| formula | space group | functional | remark | total magnetic moment [μB per formula unit] |
|---|---|---|---|---|
| pyrite-type GeO$_2$ | - | r2SCAN+rVV10 | - | 0.00 |
| La$_2$CuZnSi$_2$ | P-6m2 | DFT-r2SCAN | - | 0.5 |
| Ba$_2$Fe$_3$O$_5$ | Cmmm | DFT-PBEsol | another spin order may be lower | 8.25 |
| Cs2SeI4 | I4/mmm | r2SCAN+rVV10 | the magnetic order is undecided | 0.00 |
| LiSc$_7$Zn$_8$ | Pm-3m | DFT-r2SCAN | - | 0.00 |
| Y$_7$Sc$_4$AlN$_{12}$ | Cm | r2SCANh | - | 0.00 |
| HfTiAg | P4/nmm | DFT-r2SCAN | - | 0.00 |
| Ho$_3$Au$_4$Sb$_4$ | I-42m | DFT-r2SCAN | 4f moments left out | 0.00 |
| CrSeBr | Amm2 | r2SCAN+rVV10 | the magnetic order is undecided | 0.00 |
| Rh7PdZn6Te | P3m1 | DFT-r2SCAN | the magnetic order is undecided | 0.00 |
| CsFeF$_3$ | C2/c | r2SCAN+U | - | 1.33 |
| VB | Pnma | r2SCAN+rVV10 | - | 0.00 |
| orthorhombic CrN | Pmmn | DFT-PBE | - | 0.00 |
| MnFe2F6 | P42/mnm | r2SCAN+U | - | 0.00 |
| Li$_4$CuAlS$_4$ | I-42m | DFT-PBE | - | 0.00 |
| La$_2$CoAg$_3$Si$_4$ | C222 | DFT-r2SCAN | not the ground state | 1.66 |